{"compound": "LaCu2SnSb", "space_group": "P4/nmm, no. 129", "method": "r2SCAN meta-GGA", "mean imaginary part of the interband dielectric function from 800 to 2500 nm": 26}
{"compound": "Ti2SnP", "space_group": "R3m, no. 160", "method": "r2SCAN meta-GGA", "mean imaginary part of the interband dielectric function from 800 to 2500 nm": 27}
{"compound": "Zr2Cu2Ga3", "space_group": "Cmcm, no. 63", "method": "r2SCAN meta-GGA", "mean imaginary part of the interband dielectric function from 800 to 2500 nm": 38}
{"compound": "Hf3Ga3Al2", "space_group": "Cmcm, no. 63", "method": "r2SCAN meta-GGA", "mean imaginary part of the interband dielectric function from 800 to 2500 nm": 38}
{"compound": "Zr4AlSnC2", "space_group": "P-6m2, no. 187", "method": "r2SCAN meta-GGA", "mean imaginary part of the interband dielectric function from 800 to 2500 nm": 26}
{"compound": "La2NiSnN", "space_group": "P2_1/m, no. 11", "method": "r2SCAN meta-GGA", "mean imaginary part of the interband dielectric function from 800 to 2500 nm": 21}
{"compound": "Co3PdSb8", "space_group": "P2/m, no. 10", "method": "r2SCAN meta-GGA", "mean imaginary part of the interband dielectric function from 800 to 2500 nm": 19}
{"compound": "CsGa7", "space_group": "R-3m, no. 166", "method": "r2SCAN meta-GGA", "mean imaginary part of the interband dielectric function from 800 to 2500 nm": 22}
{"compound": "CeRhPbH2", "space_group": "P6_3/mmc, no. 194", "method": "r2SCAN meta-GGA", "mean imaginary part of the interband dielectric function from 800 to 2500 nm": 21}
{"compound": "Ca2Rh2Al", "space_group": "Immm, no. 71", "method": "r2SCAN meta-GGA", "mean imaginary part of the interband dielectric function from 800 to 2500 nm": 15}
{"compound": "Y3Rh2Ge4", "space_group": "C2/m", "method": "r2SCAN meta-GGA", "mean imaginary part of the interband dielectric function from 800 to 2500 nm": 31}
{"compound": "Y6GeC2S3", "space_group": "C2/m", "method": "r2SCAN meta-GGA", "mean imaginary part of the interband dielectric function from 800 to 2500 nm": 8.9}
{"compound": "SrZn2InSn", "space_group": "I4mm", "method": "r2SCAN meta-GGA", "mean imaginary part of the interband dielectric function from 800 to 2500 nm": 18}
{"compound": "Pd12ZnAl3", "space_group": "P4/mmm, no. 123", "method": "r2SCAN meta-GGA", "mean imaginary part of the interband dielectric function from 800 to 2500 nm": 29}
{"compound": "Ir4PdIn5", "space_group": "P4/mmm", "method": "r2SCAN meta-GGA", "mean imaginary part of the interband dielectric function from 800 to 2500 nm": 22}
{"compound": "Co4ZnAl5", "space_group": "P4/mmm, no. 123", "method": "r2SCAN meta-GGA", "mean imaginary part of the interband dielectric function from 800 to 2500 nm": 37}
{"compound": "Sc4Ni2Pd", "space_group": "R-3m", "method": "r2SCAN meta-GGA", "mean imaginary part of the interband dielectric function from 800 to 2500 nm": 34}
{"compound": "Sr3Rh2Pd2As4", "space_group": "P-3m1, no. 164", "method": "r2SCAN meta-GGA", "mean imaginary part of the interband dielectric function from 800 to 2500 nm": 16}
{"compound": "Zr2Au3", "space_group": "P4/nmm, no. 129", "method": "r2SCAN meta-GGA", "mean imaginary part of the interband dielectric function from 800 to 2500 nm": 26}
{"compound": "CrPdP", "space_group": "P-62m, no. 189", "method": "r2SCAN meta-GGA", "mean imaginary part of the interband dielectric function from 800 to 2500 nm": 21}
{"compound": "Ho3Cu4Sn4", "space_group": "C2/m, no. 12", "method": "r2SCAN meta-GGA", "mean imaginary part of the interband dielectric function from 800 to 2500 nm": 21}
{"compound": "Ti2PdSn", "space_group": "I4/mmm, no. 139", "method": "r2SCAN meta-GGA", "mean imaginary part of the interband dielectric function from 800 to 2500 nm": 24}
{"compound": "Ti2TaNb2B6", "space_group": "Cmmm, no. 65", "method": "r2SCAN meta-GGA", "mean imaginary part of the interband dielectric function from 800 to 2500 nm": 38}
{"compound": "Mg4Ni5Sb4", "space_group": "R3m", "method": "r2SCAN meta-GGA", "mean imaginary part of the interband dielectric function from 800 to 2500 nm": 15}